DFT results

Calculations on AuBi<sub>2</sub>IrLa<sub>2</sub> (P-4m2, tetragonal) with r²SCAN yield a cell volume of 169.6 Å³ and a number of atoms in the cell of 6.
With PBEsol, we obtain for FeO<sub>6</sub>Sb<sub>2</sub> (P-31m, trigonal) a cell volume of 104.9 Å³, a number of atoms in the cell of 9 and a volume per atom of 11.66 Å³.
With PBEsol, we obtain for alpha-tungsten disilicide a cell volume of 80.47 Å³ and a number of formula units Z of 2.
Calculations on θ-tantalum nitride with PBE yield a cell volume of 21.86 Å³, a number of atoms in the cell of 2 and a volume per atom of 10.93 Å³.
Calculations on Hf6Co8Pd7Ga8 (R3m) with PBE yield a cell volume (hexagonal axes) of 1368 Å³, a number of formula units Z of 3 and a volume per atom of 15.72 Å³.
Calculations on indium monosulfide (Fm-3m, cubic) with PBEsol yield a cell volume of 174.3 Å³ and a number of formula units Z of 4.
Calculations on Li<sub>2</sub>NbO<sub>6</sub>Ta (P4/m, tetragonal) with BLYP+U yield a cell volume of 120.2 Å³, a number of formula units Z of 1 and a volume per atom of 12.02 Å³.
With GFN1-xTB (tight binding), we obtain for zinc-blende AlP (F-43m) a cell volume of 172.0 Å³, a number of formula units Z of 4 and a volume per atom of 21.50 Å³.
Calculations on Ni4Ru5Cu (P4/mmm) with MACE-MPA-0 (machine-learned potential) yield a cell volume of 125.8 Å³ and a number of formula units Z of 1.
Calculations on Ru<sub>2</sub>SbSc (Fm-3m, cubic) with PBEsol yield a cell volume of 251.0 Å³ and a number of formula units Z of 4.
With MACE-MPA-0 (machine-learned potential), we obtain for CaSrZr2O6 (P4/mmm) a cell volume of 145.9 Å³ and a number of atoms in the cell of 10.
Calculations on AlCl3 (R-3c) with r²SCAN yield a cell volume (hexagonal axes) of 488.9 Å³, a number of formula units Z of 6 and a volume per atom of 20.37 Å³.
Calculations on Rb2FCl (Pma2) with PBE+D3(BJ) yield a cell volume (8 atoms) of 253.9 Å³.
Calculations on AuBiO<sub>6</sub>Zr<sub>2</sub> (P4/mmm, tetragonal) with PBEsol yield a cell volume of 135.8 Å³, a number of atoms in the cell of 10 and a volume per atom of 13.58 Å³.
Calculations on Cd<sub>4</sub>SeTe<sub>3</sub> (P-43m, cubic) with PBEsol yield a cell volume of 261.2 Å³ and a number of formula units Z of 1.
Calculations on I<sub>4</sub>STl<sub>6</sub> (P4/mnc, tetragonal) with RPBE (remark: it relaxed far from the starting structure) yield a cell volume (22 atoms) of 1097 Å³.
With PBE+D3(BJ), we obtain for CdHg3Te4 (P-43m) a cell volume of 273.0 Å³ and a number of formula units Z of 1.
Calculations on AgLiS<sub>4</sub>Y<sub>2</sub> (C2/m, monoclinic) with r²SCAN yield a cell volume of 334.9 Å³ and a number of formula units Z of 2.
With HISS, we obtain for GeHInSr (P3m1, trigonal) a cell volume (Z = 1) of 87.33 Å³.
Calculations on zinc selenide (I4/m, tetragonal) with r²SCAN yield a cell volume of 432.7 Å³ and a number of formula units Z of 8.
Calculations on H<sub>2</sub>O<sub>3</sub>PRbSe (Cm, monoclinic) with r²SCAN yield a cell volume of 256.8 Å³ and a number of formula units Z of 2.
With r²SCAN, we obtain for orthorhombic Sm₃Y₂Pd₂Sb (Fmm2) a cell volume of 1696 Å³, a number of atoms in the cell of 64 and a volume per atom of 26.50 Å³.
With PBE, we obtain for NaCl-type tin telluride a cell volume (8 atoms) of 263.0 Å³.
Calculations on Al<sub>11</sub>Ga<sub>3</sub> (Immm, orthorhombic) with r²SCAN yield a cell volume (28 atoms) of 495.6 Å³ and a volume per atom of 17.70 Å³.
Calculations on zinc-blende Si<sub>0.5</sub>Sn<sub>0.5</sub> with PET-MAD-S 1.6 (machine-learned potential) yield a cell volume (8 atoms) of 219.2 Å³.
Calculations on Si<sub>4</sub>SrY (I-4m2, tetragonal) with WC yield a cell volume of 247.4 Å³ and a number of atoms in the cell of 12.
Calculations on orthorhombic AgCuThTe₃ (Cmcm) with r2SCAN+rVV10 yield a cell volume (Z = 4) of 632.4 Å³.
With RPBE, we obtain for C<sub>12</sub>HgLi (P6/mmm, hexagonal) (remark: doubtful: it relaxed to a cell whose proportions differ from the given one's by over 8%) a cell volume (14 atoms) of 217.6 Å³.
With r²SCAN, we obtain for sanguite (potassium copper trichloride) a cell volume of 485.2 Å³ and a number of atoms in the cell of 20.
Calculations on HgLiMgP (F-43m, cubic) with SCAN+rVV10 yield a cell volume (16 atoms) of 282.2 Å³ and a volume per atom of 17.64 Å³.
Calculations on CaCuN (P4<sub>2</sub>/mmc, tetragonal) with r²SCAN yield a cell volume (Z = 2) of 90.84 Å³.
Calculations on MnFeAl2 (Pmmm) with r²SCAN yield a cell volume of 53.00 Å³ and a number of atoms in the cell of 4.